r2SCAN+U gives SrMoSiO5 in C2/c, #15 a percent a-axis strain at 1% volumetric strain of 0.46, a percent change in lattice parameter b per 1% change in volume of 0.21 and a Δc/c (%) per 1% ΔV/V of 0.40.

r2SCAN meta-GGA gives gallium in Cmcm, #63 a percent a-axis strain at 1% volumetric strain of 0.32, a percent change in lattice parameter b per 1% change in volume of 0.24 and a Δc/c (%) per 1% ΔV/V of 0.44.

r2SCAN meta-GGA gives YScS3 in Pnma, #62 a percent a-axis strain at 1% volumetric strain of 0.15, a percent change in lattice parameter b per 1% change in volume of 0.44 and a Δc/c (%) per 1% ΔV/V of 0.40.

r2SCAN meta-GGA predicts that InTaO3 in C2/m has a percent a-axis strain at 1% volumetric strain of -0.04, a percent change in lattice parameter b per 1% change in volume of 0.21 and a Δc/c (%) per 1% ΔV/V of 0.88.